[DFT (r2SCAN)] thorium monosulfide (P63/mmc): magnetic moment = 0.00 μB per formula unit
[WC] VPdPt2 intermetallic (P4/mmm): magnetic moment = 1.23 μB per formula unit
[DFT (PBE)] Mn2NiCuSb2 (manganese nickel copper antimonide) (P-4m2): magnetic moment = 8.7 μB per formula unit
[DFT (r2SCAN)] LaPtTaO6 (lanthanum platinum tantalum oxide) (P312): magnetic moment = 0.00 μB per formula unit
[DFT (r2SCAN)] Eu2Ta5O9 (P4/mmm) (remark: the magnetic order is undecided): magnetic moment = 13.83 μB per formula unit
[hybrid DFT (HSE06)] SrCrSb (strontium chromium antimonide) (P4/nmm): magnetic moment = 0.00 μB per formula unit
[DFT (r2SCAN)] Mo3Al2Ge4 (C222): magnetic moment = 0.00 μB per formula unit
[HSEsol] Rb2PdBr5 (P4/mmm): magnetic moment = 0.00 μB per formula unit
[DFT (r2SCAN)] TiMn2N (titanium manganese nitride) (I4/mmm): magnetic moment = 0.00 μB per formula unit
[DFT (r2SCAN)] Gd3Ag4Cd2 intermetallic (I4/mmm) (remark: the magnetic order is undecided): magnetic moment = 0.00 μB per formula unit
[r2SCAN+rVV10] BaMn2Sb2 (I4/mmm): magnetic moment = 0.00 μB per formula unit
[DFT (r2SCAN)] NaCrVO4 (sodium chromium vanadium oxide) (Pnma) (remark: another spin order may be lower): magnetic moment = 4.00 μB per formula unit
[vdW-DF-cx] TlY2Te6 (thallium yttrium telluride) (I4/mmm): magnetic moment = 0.00 μB per formula unit
[DFT (PBEsol)] FeAlN2O8 (C2) (remark: another spin order may be lower): magnetic moment = 5.00 μB per formula unit
[DFT (r2SCAN)] CaHgZrF6 (calcium mercury zirconium fluoride) (F-43m): magnetic moment = 0.00 μB per formula unit
[DFT (r2SCAN)] Ti2W intermetallic (P-3m1): magnetic moment = 0.00 μB per formula unit
[HSEsol] Cs4LaSc3P8S28 (C2): magnetic moment = 0.00 μB per formula unit
[OFR2] Mn3N (manganese nitride) (P6322) (remark: not the ground state): magnetic moment = 3.98 μB per formula unit
[hybrid DFT (HSE06)] ScTa3S6 (scandium tantalum sulfide) (R32): magnetic moment = 0.00 μB per formula unit
[DFT (PBEsol)] Cr4AgZnTe4Se4 (Imm2) (remark: another spin order may be lower): magnetic moment = 11.25 μB per formula unit
[HISS] NbNiSi2 (niobium nickel silicide) (P4/nmm) (remark: other calculations of this phase find no net moment): magnetic moment = 0.82 μB per formula unit
[r2SCAN+U+rVV10] CoTa2O7 (cobalt tantalum oxide) (Pnma): magnetic moment = 0.00 μB per formula unit
[DFT (r2SCAN)] Sc2Mg4Cu5Zn3 (R-3m): magnetic moment = 0.00 μB per formula unit
[DFT (r2SCAN)] Sc2Fe3Sn intermetallic (P63/mmc): magnetic moment = 0.00 μB per formula unit
[DFT (r2SCAN)] Re2B3 (rhenium boride) (P63/mmc): magnetic moment = 0.00 μB per formula unit
[PBE+U] NaTiMn2F10 (sodium titanium manganese fluoride) (Fdd2) (remark: another spin order may be lower): magnetic moment = 9.00 μB per formula unit
[DFT (PBEsol)] TiNbC2 (titanium niobium carbide) (P63/mmc): magnetic moment = 0.00 μB per formula unit
[DFT (r2SCAN)] Ho3HfN4 (holmium hafnium nitride) (Pm-3m) (remark: 4f moments left out): magnetic moment = 0.00 μB per formula unit
[r2SCAN+U+rVV10] Ti7Br16 (titanium bromide) (P21/c): magnetic moment = 4.00 μB per formula unit
[HSE06+D3] orthorhombic germanium monoselenide: magnetic moment = 0.00 μB per formula unit
[r2SCAN+U] Rb2LiCoO4 (rubidium lithium cobalt oxide) (Fddd): magnetic moment = 0.00 μB per formula unit
[DFT (r2SCAN)] Y3Ni3Bi2Sb (yttrium nickel bismuth antimonide) (P3m1): magnetic moment = 0.00 μB per formula unit